* NbP2 (space group C2/m), (110) surface, 9.0 Å film: HSE06 work function 5.20 eV
* KIrS2 (space group R-3m), (11-20) surface plane, 3.7 Å film: r2SCAN work function 2.76 eV